When NbSb3O7 [C222_1] is calculated with r2SCAN meta-GGA, the unit cell volume (Z = 4) is 652.1 Å³ and the volume per atom is 14.82 Å³.